First-principles data

Crystal, Space group, System, Method, Remark, Result
hexagonal triuranium octoxide, -, "hafnium on the uranium site, doped with 16.7% hafnium", r2SCAN, -, net spin moment of the cell 2 μB; largest spin moment on one atom 0.844 μB
barium zirconate, #140, "vanadium on the zirconium site, 1 in every 8 substituted", r2SCAN, -, net spin moment of the cell 1 μB; largest spin moment on one atom 0.844 μB
NbOI3, C2, "Mo substituting for Nb, 1 in 6", PBEsol, -, net spin moment of the cell 1 μB; largest spin moment on one atom 0.826 μB
MnZnTi2O6, #146, "neutral zinc vacancy defect, simulation box of 40 atoms", BLYP, -, net spin moment of the cell 18 μB; largest spin moment on one atom 4.250 μB
Cd2HgS2Te, #119, "phosphorus on the tellurium site, 1 in every 5 substituted", PBEsol, doubtful, net spin moment of the cell 0.498 μB; largest spin moment on one atom 0.108 μB
ordered In0.5Ga0.5F3, #148, "silicon on the indium site, 1 in every 4 substituted", HSE06, doubtful, net spin moment of the cell 0.000 μB; largest spin moment on one atom 0.000 μB
open-framework Si (Si24), Cmcm, "Te substituting for Si (site 2 of 3), 1 in 36", PBEsol, doubtful, net spin moment of the cell 0.179 μB; largest spin moment on one atom 0.019 μB
Cs2LaLuS4, #164, "neutral lanthanum vacancy defect, simulation box of 32 atoms", PBEsol, -, net spin moment of the cell 2.983 μB; largest spin moment on one atom 0.400 μB
Ba4NiSbO8, Cmmm, "neutral O vacancy (next to 1 Sb), 28-atom cell", LDA+U, "doubtful: the moment doesn't fit the electron count, so bands are partly filled on this k-mesh", net spin moment of the cell 2.679 μB; largest spin moment on one atom 1.425 μB
cubic magnesium nitride, -, "tungsten on the magnesium site, 1 in every 24 substituted", r2SCAN+D3(BJ), -, net spin moment of the cell 2 μB; largest spin moment on one atom 0.815 μB
SnZrCl6, #148, "neutral zirconium vacancy defect, simulation box of 32 atoms", HSE06, doubtful, net spin moment of the cell 2 μB
Cr2TiTa2C5, #160, "manganese on the titanium site, 1 in every 4 substituted", r2SCAN, not the ground state; doubtful: two programs disagree under PBEsol, net spin moment of the cell 20.77 μB
zircon-type ZrSiO4, -, "gold on the zirconium site, 1 in every 6 substituted", SCAN, doubtful, net spin moment of the cell 0.111 μB; largest spin moment on one atom 0.060 μB